First-principles data

We ran PBEsol on chalcopyrite copper gallium diselenide and found that its volume of the conventional unit cell (16 atoms) is 344.4 Å³.

We ran PET-OMat-S (machine-learned potential) on YIn3N4 (Cmmm) and found that its unit cell volume (Z = 2) is 215.7 Å³.

When MgAl2HfO6 (P-3m1) is calculated with MACE-MPA-0 (machine-learned potential), the unit cell volume (Z = 1) is 106.6 Å³ and the volume per atom is 10.66 Å³.

We ran r²SCAN+rVV10 on VCrTi2Ta2C6 (C2) (remark: doubtful) and found that its unit-cell volume (24 atoms) is 242.9 Å³.

We ran r²SCAN+rVV10 on SnSiTe3 (C2/m) and found that its conventional cell volume is 653.4 Å³ and its number of atoms in the cell is 20.

We ran PBE on PtAuSn8 (C222) and found that its conventional cell volume (20 atoms) is 512.6 Å³.

We ran r²SCAN on V6AlSn (Pm-3) and found that its unit cell volume (8 atoms) is 120.6 Å³.

When Lu2ZnSe4 (Fd-3m) is calculated with r²SCAN+rVV10, the volume of the unit cell (56 atoms) is 1417 Å³.

When Mg6AuSb (Amm2) is calculated with r²SCAN, the conventional cell volume is 349.5 Å³ and the number of formula units Z is 2.

When LBO (LiB3O5) (Pna21) is calculated with BLYP, the cell volume (Z = 4) is 337.7 Å³.

We ran PBEsol on NbAsF (Cmmm) and found that its unit-cell volume is 200.8 Å³ and its number of atoms in the cell is 12.

We ran r²SCAN on Ti3Pb (Pm-3n) (remark: doubtful: the cells may be in different spin or electronic states, so their differences needn't come from the stated change) and found that its unit cell volume is 150.6 Å³, its number of formula units Z is 2 and its volume per atom is 18.82 Å³.

When 1T-vanadium(II) chloride is calculated with r²SCAN+rVV10, the cell volume is 63.27 Å³ and the number of formula units Z is 1.

When TiSn3O8 (Pmmm) is calculated with MACE-MPA-0 (machine-learned potential), the conventional cell volume (12 atoms) is 128.0 Å³.

We ran rev-vdW-DF2 on Sn2S3Se (P-1) (remark: doubtful: it relaxed to a cell whose proportions differ from the given one's by over 8%) and found that its unit cell volume is 286.7 Å³ and its number of formula units Z is 2.

When Bi2In4S9 (P-3c1) is calculated with r²SCAN, the volume of the conventional unit cell is 721.5 Å³ and the number of atoms in the cell is 30.

We ran vdW-DF-cx on MgNi2Al (P6_3/mmc) and found that its cell volume is 110.3 Å³ and its number of atoms in the cell is 8.

We ran PBEsol on TaMoNi12Ga2 (I4/mmm) and found that its unit cell volume (32 atoms) is 362.4 Å³.

We ran rSCAN on RuAl (P-6m2) and found that its volume of the unit cell (2 atoms) is 27.71 Å³.

When Pt2CoAl (P4/mmm) is calculated with r²SCAN, the cell volume is 55.20 Å³, the number of atoms in the cell is 4 and the volume per atom is 13.80 Å³.

We ran r²SCAN on Ca2PtAg (P2_1/m) and found that its conventional cell volume (8 atoms) is 195.0 Å³.

We ran SevenNet-l3i5 (machine-learned potential) on AgZrPd2 (P4/mmm) and found that its unit cell volume is 71.49 Å³, its number of formula units Z is 1 and its volume per atom is 17.87 Å³.

When ordered Ga0.5Al0.5P (R3m) is calculated with PBEsol, the unit-cell volume (hexagonal axes) is 243.5 Å³ and the number of atoms in the cell is 12.

When ordered Sc0.5In0.125Al0.375N (R3m) is calculated with PET-MAD-S 1.6 (machine-learned potential), the volume of the conventional unit cell (hexagonal axes, 48 atoms) is 493.6 Å³.

When CuCdCr4S8 (F-43m) is calculated with r²SCAN, the unit cell volume is 1022 Å³ and the number of atoms in the cell is 56.

When Ca2Y3Te4F2 (P-3m1) is calculated with r²SCAN+rVV10, the volume of the unit cell (11 atoms) is 277.8 Å³.

We ran RPBE on Tl3AsSe2S (Cm) and found that its unit cell volume is 507.4 Å³, its number of atoms in the cell is 14 and its volume per atom is 36.24 Å³.

When PtCu3Al3 (R3m) is calculated with SevenNet-l3i5 (machine-learned potential), the unit cell volume (hexagonal axes) is 290.3 Å³, the number of formula units Z is 3 and the volume per atom is 13.82 Å³.

We ran r²SCAN+U on NiPaF6 (Fm-3m) and found that its conventional cell volume is 591.0 Å³, its number of formula units Z is 4 and its volume per atom is 18.47 Å³.

We ran r²SCAN on Ti22N29 (C2/m) and found that its volume of the conventional unit cell (102 atoms) is 1078 Å³ and its volume per atom is 10.57 Å³.

We ran HSE06 on Ta2Cr (P4/nmm) and found that its unit cell volume (6 atoms) is 95.34 Å³ and its volume per atom is 15.89 Å³.

We ran r²SCAN+rVV10 on LaAgSnSe3 (P3m1) and found that its unit-cell volume (Z = 1) is 160.6 Å³.